Computed values

monoclinic As₂In₆S₃Se in C2, monoclinic was studied in PET-MAD-S 1.6 (machine-learned potential), where its volume of the unit cell (24 atoms) equals 553.0 Å³. tetragonal LiNaRb₂Se₂ in P4̄m2, tetragonal was studied in PBEsol, where its volume of the unit cell equals 168.9 Å³ and its number of formula units Z equals 1.